Q: What does r²SCAN give for Ca$_5$Rh$_2$Sn (I4/mcm)?
A: The unscreened plasma energy of free electrons is 1.58 eV, the least unscreened plasma energy over polarisations is 1.02 eV, the lowest plasmon is 10.22 eV, the sunlight absorbed by an opaque piece is 48 %, the daylight through a 10 nm film is 29 % and the width of hyperbolic range is 0.00 eV.